* sodalite-type Ca$_{4}$Al$_{6}$O$_{13}$: r2SCAN refractive index (RI) 1.612
* Rb4Hf4Ge3O16 (space group P1): r2SCANh, of the electrons alone, at long wavelengths refractive index (RI) 1.569, double refraction 0.009